DFT results

ordered BTe0.25Se0.75S (P1) by LDA (remark: doubtful) => CBM effective mass 1.21 mₑ
trigonal HfS2 (0001) covered by cubic LiCl (100) by r2SCAN+rVV10 => work of separation 0.211 J m-2, shortest nearest-neighbor distance across the interface 3.33 Å, interfacial dipole shift -0.0310 eV
rubidium barium protactinium selenide Rb2BaPaSe4 (P2/m) by r2SCAN+rVV10 => energy above hull (E_hull) 16 meV atom⁻¹, E_coh 4.50 eV atom⁻¹, ρ_calc 5.12 g cm⁻³, ΔEf with SOC -1.806 eV atom⁻¹
ordered Sn0.5Ge0.5Sb (R-3m), 121Sb Mössbauer spectrum by r2SCAN+rVV10 => Sb IS vs. InSb -1.60 mm/s, eQV_zz(Sb) -0.21 mm/s, antimony electric field gradient (Vzz) 0.47 ×10²¹ V/m², (Vxx − Vyy)/Vzz at the Sb site 0.00
intermetallic NiPd2Cu3 (P4/mmm) by r2SCAN + spin-orbit coupling => m_orb(Ni) for M ∥ c 0.065 μB, orbital moment of Ni for a-axis magnetisation 0.060 μB
yttrium nickel boride YNi2B2 (C2/c) by r²SCAN => E_f -0.59 eV atom⁻¹
intermetallic Y2Ni9Ga (Cmmm) by r²SCAN => magnon energy bandwidth 248 meV
scandium hafnium zirconium germanide ScHfZr4Ge4 (P4/m) by r²SCAN => 3d-projected electron count per Sc site in the occupied bands 1.8, EF-referenced center of mass of the occupied Sc 3d partial DOS -1.38 eV, 5d-projected electron count per Hf site in the occupied bands 3.0, EF-referenced center of mass of the occupied Hf 5d partial DOS -1.59 eV, 4d-projected electron count per Zr site in the occupied bands 3.1, EF-referenced center of mass of the occupied Zr 4d partial DOS -1.90 eV
silver aluminum selenide AgAlSe2 (R-3m) by HSE06 => calculated largest energy gap near the Fermi level 1.802 eV, calculated HOMO-LUMO gap 1.802 eV [experiment: AgAlSe2 (chalcopyrite, I-42d): band gap = 2.55 eV]
calcium tantalum oxide Ca2Ta2O7 (C2/m), substitutional La on the Ca site by r2SCAN with HSE06 band edges => emission linewidth at 300 K for hole capture by the 0 charge state 0.71 eV
lithium lead chloride Li2Pb5Cl12 (C2/m) by r2SCAN+rVV10 => dNN(Li–Cl) 2.41 Å, dNN(Pb–Cl) 2.79 Å
Ba2FeV2O8(OH) (P21/m) by r2SCAN + spin-orbit coupling => MAE density 0.044 MJ/m³, MCA energy 0.057 meV per magnetic atom
hcp Co (P6_3/mmc), Co 2p core level, reference: CoTe2, in space group 164 by r²SCAN => electron binding energy with the Fermi level taken as zero 778.37 eV, chemical shift of the core level 0.31 eV, initial-state contribution to the binding energy shift 0.81 eV, relaxation contribution to the binding energy shift -0.51 eV
calcium germanide Ca5Ge4 (C2/m) by r²SCAN => Ca 3d contribution to N(EF) in states per eV per Ca atom 0.26, Ge 4s contribution to N(EF) in states per eV per Ge atom 0.019, Ge 4p contribution to N(EF) in states per eV per Ge atom 0.18
barium strontium arsenide BaSr2As2 (P-3m1), substitutional Co on the Sr site by r2SCAN+rVV10 with HSE06 band edges => unpaired-spin count for q = +1 4, unpaired-spin count for q = 0 3, unpaired-spin count for q = -1 2
In3AlO6 (R-3), Cd substituting for Al (site 1 of 2), 1 in 4 by r2SCAN+D4 => net spin magnetic moment per cell 1 μB, maximum site-projected spin moment 0.099 μB
intermetallic CoPdNi2 (R3m), +2.4% (0001) biaxial strain by HISS (remark: doubtful: the run may have ended in a false, metastable or unconverged electronic or spin state) => magnetic moment per atom 1.01 μ_B/atom
γ-GeTe by HSE06 => calculated electronic band gap 0.58 eV [experiment: GeTe (R3m): optical gap = 0.8 eV (crystalline, approximate absorption edge, probably Burstein-shifted above the true gap)]
FrCmTe2 (R-3m) by r2SCAN+rVV10 => calculated electronic band gap 1.64 eV
intermetallic La7Ni16 (I-42m) by r²SCAN => smallest nickel–nickel separation d_min 2.43 Å, dNN(La–Ni) 2.79 Å
Zr3As2P (P-3m1) by r²SCAN => bulk resistivity times mean free path along the axis where the product is largest 15.1 ×10⁻¹⁶ Ω m²
Ba4MgSi2N6 (Fddd), vacant Mg site by HSE06 => (0/-) charge transition level above the VBM 0.71 eV, (0/-) charge transition level below the CBM 1.85 eV, (-/2-) charge transition level above the VBM 0.96 eV, (-/2-) charge transition level below the CBM 1.59 eV
sodium lead neptunium bromide NaPb2NpBr8 (P2/m) by r2SCAN+U => mean Bader effective charge QB of Na 0.89 e, mean Bader effective charge QB of Pb 1.23 e, mean Bader effective charge QB of Np 2.01 e, mean Bader effective charge QB of Br -0.67 e
intermetallic La2Ni4CuGa3 (P-4m2) by r²SCAN => interband part of Im ε(ω) at a photon energy of 3 eV 10, interband part of Im ε(ω) at a photon energy of 5 eV 5.7